* trigonal ScTiSbO6 (P-31c, #163), F_O, in the growth that favours it most: r²SCAN with HSE06 band edges defect formation energy at the valence band maximum (q = +1) -2.35 eV, defect formation energy at the valence band maximum (q = 0) 1.27 eV, defect formation energy at the valence band maximum (q = -1) 5.08 eV